Calculated properties

## elpasolite Cs2NaScCl6
the Bethe-Salpeter equation (on r2SCAN's bands) results
BSE-calculated electron–hole binding energy of the lowest-lying spin-singlet exciton: 1.912 eV
ΔEST: 130.5 meV
first bright exciton's oscillator strength in its most strongly absorbed polarisation: 1.3 per nm³
total oscillator strength of the lowest bright exciton: 1.34 per nm³
energy spacing from the lowest singlet exciton (S1) to the first nondark one: 402 meV
first bright exciton energy above S1: 402 meV